Computed values

crystal, symmetry, functional, result
PtNiSi2, Pmc21, PBE, unit cell volume 110.9 Å³; number of formula units Z 2
rhombohedral CdHgSeTe, R3m, LAK, unit cell volume (hexagonal axes) 823.7 Å³; number of formula units Z 6
cubic vanadium germanide VGe, P2_13, r²SCAN, unit cell volume (8 atoms) 113.5 Å³; volume per atom 14.19 Å³
tetragonal silver indium gallium telluride Ag2InGaTe4, I-42m, vdW-DF2, unit cell volume (16 atoms) 587.2 Å³
Mg2Zn7InSbTeO16, C2221, r²SCAN, unit cell volume (Z = 4) 1271 Å³
monoclinic La2Ta2O7Br2, C2/m, r²SCAN, unit cell volume 869.4 Å³; number of atoms in the cell 52; volume per atom 16.72 Å³
orthorhombic Ni-Zn-Cu-Al compound Ni4ZnCuAl2, Cmmm, HSE06, unit cell volume (16 atoms) 184.8 Å³; volume per atom 11.55 Å³
monoclinic Ti2O(PO4)2, C2/m, r²SCAN, unit cell volume (52 atoms) 596.4 Å³
tetragonal indium gallium nitride In2GaN3, I4/mmm, rev-vdW-DF2, unit cell volume 145.6 Å³; number of atoms in the cell 12
wurtzite GaAs, P63mc, r²SCAN, unit cell volume 90.99 Å³; number of formula units Z 2
AlB2-type magnesium diboride, P6/mmm, PBEsol+D3(BJ), unit cell volume (3 atoms) 27.63 Å³
monoclinic Ge3Si3N8, Pm, MACE-MPA-0+D3(BJ) (machine-learned potential), unit cell volume 159.7 Å³; number of atoms in the cell 14
RbKMgH4, I4mm, PBEsol, unit cell volume (Z = 2) 226.3 Å³
fcc gold, -, RPBE, unit cell volume 75.14 Å³; number of atoms in the cell 4
A15 Zr3Hg, -, PBEsol, unit cell volume (8 atoms) 168.6 Å³
monoclinic Ni4SiGe3, Pm, PET-OMAD-S (machine-learned potential), unit cell volume (8 atoms) 102.2 Å³
rhombohedral manganese tungsten oxide MnW6O12, R-3, r²SCAN, "unit cell volume (hexagonal axes, 57 atoms) 692.0 Å³"
monoclinic indium copper oxide In3Cu5O4, C2/m, PBEsol, unit cell volume (Z = 2) 384.1 Å³; volume per atom 16.01 Å³
BaYPt2P2, P-3m1, MACE-MPA-0 (machine-learned potential), unit cell volume 129.6 Å³; number of formula units Z 1
tetragonal Ga4NAs2Sb, I-42m, B1WC, unit cell volume (16 atoms) 319.1 Å³
FeSi-type ruthenium monosilicide, -, r²SCAN, unit cell volume 104.2 Å³; number of atoms in the cell 8; volume per atom 13.02 Å³
tetragonal Hg2PoTe, P4/mmm, HSE06, unit cell volume 116.7 Å³; number of formula units Z 1
Heusler MnRu2Si, Fm-3m, PET-OMat-S (machine-learned potential), unit cell volume 206.0 Å³; number of formula units Z 4
MgCdSSe, R3m, PET-MAD-S 1.6 (machine-learned potential), unit cell volume (hexagonal axes) 243.9 Å³; number of formula units Z 3; volume per atom 20.32 Å³